Task: estimate the r2SCAN meta-GGA result for Mg2TaNi3Bi3 (Cc).
Answer: electron DOS mass mde 1.8 m_e, electron effective density of states (Nc) at 300 K 6e+19 per cm³, energy distance from the lowest conduction band to the next 0.06 eV, hole eff. mass 0.60 m_e, m*_DOS,h 0.98 m_e and effective density of states at the valence band edge at 300 K 2.4e+19 per cm³

Task: estimate the PET-OMat-S (machine-learned potential) result for Ni7Pb (Fm-3m, No. 225).
Answer: longitudinal sound speed in the polycrystalline material 4.891 km/s, speed of sound (shear waves, polycrystal) 2.434 km/s and θD from elastic constants 352.3 K

Task: estimate the r²SCAN+rVV10 result for Ga4Sb3As (I-42m, No. 121).
Answer: shear modulus μ 37 GPa and elastic modulus (E) 93 GPa

Task: estimate the SevenNet-0 (machine-learned potential) result for DyAl2Si2 (P-3m1, No. 164) (remark: not the ground state).
Answer: ΔHf -0.40 eV/atom

Task: estimate the r2SCAN meta-GGA result for CoMn5S8 (F-43m, No. 216).
Answer: net magnetization 0.57 Bohr magnetons per atom

Q: What does HSE06 hybrid DFT give for Rb3PaSe8 (I-42m, No. 121)?
A: The calculated band gap is 2.21 eV.

Q: What does r2SCAN meta-GGA give for MgCdS2 (R-3m, No. 166) (remark: without LO-TO splitting)?
A: The top zone-centre optical mode is 291 cm⁻¹.

Task: estimate the r²SCAN+rVV10 with HSE06 band edges result for the triclinic Ca2V2O7(101)/cubic In2O3(100) heterojunction.
Answer: VBM of Ca2V2O7 relative to In2O3 -0.174 eV and CBM of Ca2V2O7 relative to In2O3 1.73 eV

Q: What does PBEsol+DMFT at 600 K give for BaMoO3 (Pn-3, No. 201)?
A: The magnetic-ion contribution to the states at the poorer edge of the DMFT gap (0 if there is no gap or a wide band sets it) is 0.00 %.

Q: What does r2SCAN meta-GGA give for Ba2Pd4GaSb3 (P-4m2)?
A: The CIE L* is 76, the redness (a*) is -1, the CIE b* is 30 and the C* is 30.

Q: What does r2SCAN meta-GGA give for Y4AgSe2S (P2/m)?
A: The absorptive part of the interband relative permittivity at 3 eV is 5.0 and the absorptive part of the interband relative permittivity at 5 eV is 5.8.

Task: estimate the r²SCAN+rVV10 shifted to the HSE06 gap result for dipotassium pentasulfide (K2S5) (P2_12_12_1, No. 19).
Answer: calculated onset–gap separation (E_onset − E_gap) 0.13 eV, absorption threshold for vertical transitions at α = 10 μm⁻¹ 3.03 eV, coefficient of direct absorption for 589 nm light 0.00 per μm and ideal solar cell efficiency η (thickness L = 0.5 μm, direct absorption) 6.9 %

Q: What does r2SCAN meta-GGA give for CaAl2SiN4 (Pmn2_1, No. 31) (at 600 K)?
A: The κ_lat (a axis) is 16 W/m·K, the lattice contribution to the b-axis thermal conductivity is 10 W/m·K and the κph ∥ c is 16 W/m·K.

Task: estimate the r²SCAN+U result for the YMoO4 (11-1) surface (C2/c, No. 15) (half a plane of O termination above Mo).
Answer: mean tensile surface stress (τ11 + τ22)/2 -1.4 N/m

Q: What does r²SCAN+rVV10 shifted to the HSE06 gap give for RbNaSn2As2 (P3m1)?
A: The calculated onset–gap separation (E_onset − E_gap) is 0.33 eV, the absorption threshold for vertical transitions at α = 10 μm⁻¹ is 2.06 eV, the coefficient of direct absorption for 589 nm light is 11 per μm and the ideal solar cell efficiency η (thickness L = 0.5 μm, direct absorption) is 20.7 %.

Q: What does r²SCAN+rVV10 give for ZnAl6As4Se4 (F-43m)?
A: The net magnetization is 0.00 Bohr magnetons per atom.

Task: estimate the HSE06 + SOC result for holes in Sr6Y2Ga4O15 (C2) (remark: The holes are so heavy that they may hop rather than move in bands, which the calculation assumes).
Answer: thermoelectric power (TEP) at 900 K with doping of 1e+18 per cubic centimetre 864 uV/K, thermoelectric power (TEP) at 900 K with doping of 1e+19 per cubic centimetre 666 uV/K, thermoelectric power (TEP) at 900 K with doping of 1e+20 per cubic centimetre 468 uV/K and thermoelectric power (TEP) at 900 K with doping of 1e+21 per cubic centimetre 270 uV/K

Task: estimate the r2SCAN meta-GGA result for Ba3SrO4 (Cmmm).
Answer: shear modulus μ 41.1 GPa, elastic modulus (E) 105 GPa, Poisson's ratio 0.28, crystal density 5.77 g/cc, bulk modulus of elasticity 79.1 GPa and universal anisotropy index A^U 0.04

Task: estimate the r2SCAN meta-GGA result for Sr3IrO6 (R-3) (at 600 K).
Answer: frequency below which phonons contribute 50% of κL in 100 nm grains 51 cm⁻¹ and frequency below which phonons contribute 90% of κL in 100 nm grains 139 cm⁻¹

Task: estimate the r2SCAN meta-GGA result for ScAg2Au8 (C2/m, No. 12).
Answer: calculated Eg^SOC 0.00 eV

Task: estimate the r²SCAN+rVV10 result for ZnInGaTe2S2 (C2, No. 5).
Answer: average volume per atom 27.1 A^3/atom

Task: estimate the r2SCAN meta-GGA result for a-Si0.529N0.471:H (32 at.% H, density 2.284 g/cm³) (remark: a learned potential made the glass).
Answer: εs 6.876

Task: estimate the r²SCAN+rVV10 result for rhombohedral RbLuSe2(0001) on a tetragonal SrO2(001) substrate.
Answer: interface separation energy 0.20 J/m2, shortest interfacial contact distance 3.11 Å and interface dipole Δ -0.35 eV

Q: What does r2SCAN meta-GGA give for Sc5Al (Cm)?
A: The net magnetization is 0.29 Bohr magnetons per atom.